Computed values

compound, method, remark, phonon entropy at 300 K [k_B per atom], zero-point vibrational energy (ZPVE) [meV atom⁻¹]
amorphous Ta20Te80 oxide, r²SCAN+rVV10, a learned potential made the glass, 2.80, 63.5
66.7HfO2-11.1Al2O3-22.2ZrO2 glass (mol%), r²SCAN+rVV10, a learned potential made the glass, 2.25, 71.9
a-(In₂O₃)₀.₆₂(Al₂O₃)₀.₃₈, r²SCAN+rVV10, a learned potential made the glass, 2.32, 71.5
a-Ge₇As₃₁Se₆₂ (at.%), r²SCAN+rVV10, a learned potential made the glass, 5.00, 26.7
a-Ge₁₈Sb₁₇Se₆₅ (at.%), r²SCAN+rVV10, a learned potential made the glass, 5.04, 25.9
amorphous Fe62B26Ti12, r²SCAN, a learned potential made the glass, 2.83, 53.1
a-Hf₀.₅₇Al₀.₄₃O₀.₇₁₄N₀.₇₁₄, r²SCAN+rVV10, a learned potential made the glass, 2.14, 77.2
amorphous Cu₂₂.₅Nb₂₂.₅Ti₂₂.₅Zr₂₂.₅Co₁₀ alloy (at.%), r²SCAN, a learned potential made the glass, 4.27, 29.0
"a-In₂O₃–ZnO–SnO₂ (24.2 mol% In₂O₃, 44.7 mol% ZnO, 31.1 mol% SnO₂)", r²SCAN+rVV10, a learned potential made the glass, 2.68, 61.3
amorphous Zr77Ti16B7, r²SCAN, a learned potential made the glass; some cells are partly ordered, 4.43, 29.5
amorphous Sn74Zn17Ge9 oxide, r²SCAN+rVV10, a learned potential made the glass, 2.41, 68.5
a-(SiO₂)₀.₅₀₆(Al₂O₃)₀.₂₃₅(CaO)₀.₂₅₉, r²SCAN+rVV10, a learned potential made the glass, 1.83, 91.8
"a-HfO₂–TiO₂–SiO₂ (77 mol% HfO₂, 12 mol% TiO₂, 11 mol% SiO₂)", r²SCAN+rVV10, a learned potential made the glass, 2.32, 72.6
amorphous Fe₈₀.₂Si₈.₆B₁₁.₂ alloy (at.%), r²SCAN, a learned potential made the glass, 3.16, 46.1
amorphous Ge47Si13Sb9Te31, r²SCAN+rVV10, a learned potential made the glass, 4.73, 28.8
a-(HfO₂)₀.₇₀₅(TiO₂)₀.₂₄₂(Nb₂O₅)₀.₀₅₃, r²SCAN+rVV10, a learned potential made the glass, 2.35, 70.0
amorphous Fe₇₆Si₁₃B₁₁ alloy (at.%), r²SCAN, a learned potential made the glass, 3.08, 46.4
amorphous In70Ge30 oxide, r²SCAN+rVV10, a learned potential made the glass, 2.51, 66.6
a-(B₂O₃)₀.₄₄(Al₂O₃)₀.₂₆₆(P₂O₅)₀.₁₂₈(SiO₂)₀.₁₆₅, r²SCAN+rVV10, a learned potential made the glass, 1.66, 113
Si₂₄.₅Al₁₅.₇O₃₄.₇N₂₅.₁ glass, r²SCAN+rVV10, a learned potential made the glass, 1.46, 102
a-Si₆₄C₂₀H₈N₈ (ρ = 2.433 g/cm³), r²SCAN+rVV10, a learned potential made the glass, 1.67, 93.8
a-Ge₂₉Si₂₁Te₄₂Se₈ (at.%), r²SCAN+rVV10, a learned potential made the glass, 4.79, 29.9
amorphous Ge39Ga30Se31, r²SCAN+rVV10, a learned potential made the glass, 4.40, 29.4
amorphous Fe₈₃P₁₇ alloy (at.%), r²SCAN, a learned potential made the glass; some cells are partly ordered, 3.39, 39.7